DFT results

DFT (r2SCAN) predicts that Au1 Cd1 Sr1 (space group Pnma, No. 62) has an interband ε_2 at 3 eV of 6.5 and an interband ε_2 at 5 eV of 4.1.
r2SCAN with spin–orbit coupling gives CB electrons in Br2 Nb1 Se2 (space group C2/m, No. 12) (remark: The undoped crystal's own electrons and holes change the coefficient by 10 μV/K or more up to 10¹⁸ per cm³ at 900 K, and the second set's often at heavier doping and lower temperature too. Those values hang on the gap, and on giving electrons and holes the same relaxation time. r2SCAN usually makes a gap too narrow. HSE06 gives these bands a gap of 1.73 eV) a Seebeck coefficient S at T = 300 K and doping concentration 1e+18 cm⁻³ of -686 uV/K, a Seebeck coefficient S at T = 300 K and doping concentration 1e+19 cm⁻³ of -488 uV/K, a Seebeck coefficient S at T = 300 K and doping concentration 1e+20 cm⁻³ of -290 uV/K and a Seebeck coefficient S at T = 300 K and doping concentration 1e+21 cm⁻³ of -100 uV/K.
HSE06 with spin–orbit coupling predicts that ZnS0.4375Te0.5625/Cd0.125Mg0.875S0.75Se0.0625Te0.1875 on Zn0.9375Cd0.0625Se(001) has a conduction band lineup (Cd₀.₁₂₅Mg₀.₈₇₅S₀.₇₅Se₀.₀₆₂₅Te₀.₁₈₇₅ measured from ZnS₀.₄₃₇₅Te₀.₅₆₂₅) of -0.00686 eV, a valence band lineup (ZnS₀.₄₃₇₅Te₀.₅₆₂₅ measured from Cd₀.₁₂₅Mg₀.₈₇₅S₀.₇₅Se₀.₀₆₂₅Te₀.₁₈₇₅) of 0.801 eV, a calculated bandgap of ZnS₀.₄₃₇₅Te₀.₅₆₂₅ of 1.99 eV and a calculated bandgap of Cd₀.₁₂₅Mg₀.₈₇₅S₀.₇₅Se₀.₀₆₂₅Te₀.₁₈₇₅ of 2.79 eV.
r2SCAN+rVV10 with HSE06 band edges gives the C2/c GdNbO₄(010)/Fm3̄m ZrO₂(110) interface (remark: 4f levels left out) a valence band lineup (GdNbO₄ measured from ZrO₂) of -0.96 eV and a conduction band lineup (GdNbO₄ measured from ZrO₂) of -0.76 eV.
r2SCAN with spin–orbit coupling predicts that CB electrons in Ba3 O5 Si1 (space group P4̄3m, No. 215) has a (PF/τ)_max (300 K) of 2.7 ×10¹⁰ W/(m K² s), a (PF/τ)_max (600 K) of 6.7 ×10¹⁰ W/(m K² s) and a (PF/τ)_max (900 K) of 13 ×10¹⁰ W/(m K² s).
r2SCAN with HSE06 band edges gives a substitutional Y impurity at the Th site in F6 Rb2 Th1 (space group P6̄2m, No. 189) (in the growth that favours it most) (remark: further charges may be stable) a defect formation energy with E_F halfway between the VBM and CBM of -1.15 eV.
r2SCAN+rVV10 predicts that Ta(110) bonded to Ca-ended orthorhombic perovskite-type CaZrO₃(010) has an interfacial separation of 2.35 angstrom.
r2SCAN+rVV10 gives a neutral Zn monovacancy in Mg1 Se3 Zn2 (space group Cc, No. 9) a change in net spin moment caused by a single vacancy of 1.84 Bohr magnetons.
LDA+SOC predicts that 1T-MnTe₂ (space group P3̄m1, No. 164) has a magnetic moment of 0.89 Bohr magnetons per atom.
DFT (r2SCAN) gives Cr1 Hf1 Si1 (space group P4/nmm, No. 129) an intraband plasma frequency of 3.39 eV, an RMS Fermi velocity of 4.26 ×10⁵ m/s, a ρ_0λ product of 19.2 ×10⁻¹⁶ Ω m², a min. plasma freq. of 1.98 eV, a maximum plasma frequency of 3.91 eV and a ρλ along the most favorable axis of 14.5 ×10⁻¹⁶ Ω m².
DFT (r2SCAN) predicts that TiPd2Sb (space group P4/mmm) has a ρ_0λ within the basal plane of 19.93 10⁻¹⁶ Ω m² and a ρ_0 × λ (∥ c) of 13.69 10⁻¹⁶ Ω m².
MACE-MPA-0 (machine-learned potential) predicts that As2 Cs1 Li4 Rb1 (space group Pmm2, No. 25) has a bulk modulus B_0 of 18 GPa.
r2SCAN+rVV10 predicts that the Mössbauer signal from 237Np nuclei in Cs2 Na2 Np1 Te4 (space group C2/m, No. 12) has a δ_IS (Np, rel. to NpAl₂) of 6 mm/s.
TASK predicts that Ba4 O8 Sb1 Y1 (space group Cmmm, No. 65) (remark: doubtful) has an average electron effective mass of 0.56 m₀.
DFT (r2SCAN) predicts that Al1 Ni1 Pd2 (space group Fm3̄m, No. 225) has a real part of the dielectric function at 633 nm of 1.9 and an absorptive part ε_2 of the complex permittivity for 633 nm light of 13.
DFT (r2SCAN) predicts that Be1 Cd2 Hg1 S4 (space group Pmm2, No. 25) has a calculated minimum direct energy gap of 1.301 eV.
DFT (r2SCAN) gives Co8 Fe2 Rh1 (space group C2/m, No. 12) a DOS at the Fermi level of 0.72 per eV per atom.
DFT (r2SCAN) gives a MoSi₂/BeTe(001) Schottky contact an interfacial energy γ of 2.32 J/m².
r2SCAN+rVV10 shifted to the HSE06 gap gives Cs2 Mg1 S4 Zn2 (space group C2/m, No. 12) a 589 nm refractive index for polarization 3° off the c-axis of 2.18, a refractive index for 589 nm light polarised parallel to the b-axis of 2.20 and a refractive index at 589 nm nearly parallel to a* of 2.24.
DFT-LDA predicts that Ta1 Ti1 W2 (space group C2/m, No. 12) (remark: doubtful: it includes the strain energy of another functional's geometry) has a formation energy of -0.03 eV atom⁻¹.
DFT (r2SCAN) predicts that TbCo2Si2 (space group I4/mmm) has a superconducting transition temperature for μ* = 0.10 without 4f moments of 0.00 K and a superconducting transition temperature for μ* = 0.16 without 4f moments of 0.00 K.
r2SCAN+rVV10 gives Ca1 Se6 Sr5 (space group C2/m, No. 12) a u_rms(Se) along a at 298 K of 0.096 angstrom, an rms displacement of Se along the b axis at 298 K of 0.095 angstrom and a u_rms,∥c(Se, 298 K) of 0.096 angstrom.
DFT (r2SCAN) gives a pair made of a substitutional Mg impurity at the Ga site and a substitutional Mg impurity at the Ga site in zincblende GaP (space group F4̄3m, No. 216) an E(-/2-) - E_VBM of 0.28 eV.
DFT (r2SCAN) predicts that Mg2Cd3Te5 (space group C2) has an atomic volume of 34.6 Å³/atom.
r2SCAN+rVV10 predicts that Cl (space group Cmce) has a calculated VBM–CBM gap of 2.56 eV.
r2SCAN+rVV10 gives Ag1 In1 Mg2 Se4 (space group Cm, No. 8) (at 300 K) a cubic anharmonic force as a percentage of the harmonic force at classical thermal displacements of 24, a four-phonon share of heat-carrying phonon scattering in per cent of 31 and a percentage of κ_lat carried by phonon coherences of 11.
r2SCAN+rVV10 predicts that Cs2 Se4 Zn1 Zr1 (space group Fddd, No. 70) has a ρ_calc of 4.36 g/cm³, an energy relative to the most stable decomposition products of 36 meV/atom and an E_coh of 3.90 eV atom⁻¹.
r2SCAN+rVV10 shifted to the HSE06 gap predicts that Al1 Bi2 Na3 (space group Ibam, No. 72) has a real part of the refractive index for E ∥ a at 589 nm of 3.33, a refractive index for 589 nm light polarised parallel to the b-axis of 4.02 and an index of refraction along c at a wavelength of 589 nm of 4.41.
an estimate of Ce³⁺'s light (r2SCAN+U ΔSCF and a learned potential's force constants) gives Ca2P2Se6 (space group P21/c) an estimated ΔE_Stokes(Ce³⁺) of 0.34 eV and an estimated PL linewidth of each Ce(III) doublet component at T = 300 K of 225 meV.
r2SCAN+rVV10 predicts that La2RhBi4 (space group P-4m2) has a real part of the dielectric function at 633 nm of -4.6 and an absorptive part ε_2 of the complex permittivity for 633 nm light of 7.7.
rev-vdW-DF2 predicts that In2 Lu1 N5 Sc2 (space group Imm2, No. 44) has a calculated minimum direct energy gap of 1.206 eV.
r2SCAN+U predicts that F11 O1 V4 (space group P1, No. 1) has a distance to the convex hull of 2 meV/atom and a ρ_calc of 3.56 g/cm³.